Simulation summary

Ga4SeS3 in R3m / r2SCAN+rVV10 with independent particles and HSE06's gap, where absorption reaches 1 per μm / optical absorption edge taken at α = 1 μm⁻¹: 2.51 eV
orthorhombic zinc germanium nitride in Pna21, orthorhombic / r2SCAN with independent particles and HSE06's gap, where absorption reaches 1 per μm / optical absorption edge taken at α = 1 μm⁻¹: 3.31 eV